Simulation summary

When Sn4AsSe3 (space group Pm-3m) is calculated with r2SCAN+rVV10, the unit cell volume (Z = 1) is 206.4 Å³.
When TaCoSr2O6 (space group C2/m) is calculated with r2SCAN+U, the unit cell volume (Z = 2) is 234.8 Å³.
We ran r2SCAN+rVV10 on Al2Ni3CuTi2 (space group P-4m2) and found that its unit cell volume (Z = 1) is 100.8 Å³.
We ran DFT (LDA) on NiTa3 (space group Pm-3n) and found that its unit cell volume (8 atoms) is 125.4 Å³.
We ran DFT-r2SCAN on InNaGeS4 (space group I-4) and found that its unit cell volume (14 atoms) is 373.0 Å³.
We ran DFT-r2SCAN on BaPuO3 (space group Pm-3m) and found that its unit cell volume is 84.80 Å³, its number of formula units Z is 1 and its volume per atom is 16.96 Å³.
We ran rev-vdW-DF2 on Sn5Se6 (space group R-3m) and found that its unit cell volume (hexagonal axes) is 888.5 Å³, its number of formula units Z is 3 and its volume per atom is 26.92 Å³.
We ran DFT-PBEsol on delta2-MoN and found that its unit cell volume (4 atoms) is 39.35 Å³.
We ran r2SCAN+U on Cr2CdAcO8 (space group I-4m2) and found that its unit cell volume is 360.2 Å³, its number of formula units Z is 2 and its volume per atom is 15.01 Å³.
When GaBe2CuTe4 (space group I-42m) is calculated with HSE06+D3, the unit cell volume is 378.7 Å³ and the number of atoms in the cell is 16.
When TaRb3O4 (space group P213) is calculated with DFT-r2SCAN, the unit cell volume is 701.8 Å³, the number of formula units Z is 4 and the volume per atom is 21.93 Å³.
We ran DFT-r2SCAN on Au4AgPd7 (space group P-1) and found that its unit cell volume is 191.4 Å³ and its number of atoms in the cell is 12.
When Mn5K2S6 (space group F222) is calculated with DFT-r2SCAN, the unit cell volume (Z = 4) is 1285 Å³.
We ran DFT-r2SCAN on Ta6In3C4 (space group P-3m1) and found that its unit cell volume (26 atoms) is 390.5 Å³.
When ScSnTaO6 (space group P42nm) is calculated with DFT-r2SCAN, the unit cell volume (18 atoms) is 215.1 Å³ and the volume per atom is 11.95 Å³.
When BiCs3SbCl9 (space group P3m1) is calculated with DFT-PBEsol, the unit cell volume is 465.1 Å³ and the number of atoms in the cell is 14.
We ran PET-MAD-S 1.6 (machine-learned potential) on α-MoSi2 and found that its unit cell volume (6 atoms) is 79.72 Å³ and its volume per atom is 13.29 Å³.
We ran MACE-MPA-0 (machine-learned potential) on bcc Cu and found that its unit cell volume (2 atoms) is 24.23 Å³.
When BiPt9Mg2 (space group P4/mmm) is calculated with DFT-r2SCAN, the unit cell volume (Z = 1) is 191.4 Å³ and the volume per atom is 15.95 Å³.
When Pt2Ni3CuAl6 (space group Amm2) is calculated with PET-OMat-S (machine-learned potential), the unit cell volume (Z = 2) is 315.2 Å³.
We ran r2SCAN+rVV10 on ordered MoS0.75Te1.25 (space group Cm) and found that its unit cell volume (24 atoms) is 554.0 Å³.
We ran DFT (LDA) on NiCoMo2 (space group Pmmm) and found that its unit cell volume is 49.39 Å³, its number of atoms in the cell is 4 and its volume per atom is 12.35 Å³.
We ran PET-MAD-S 1.6 (machine-learned potential) on SnRbSe2F (space group P21/m) and found that its unit cell volume is 265.6 Å³ and its number of atoms in the cell is 10.
When Hg2OTe (space group Cm) is calculated with SOGGA, the unit cell volume is 374.1 Å³ and the number of formula units Z is 4.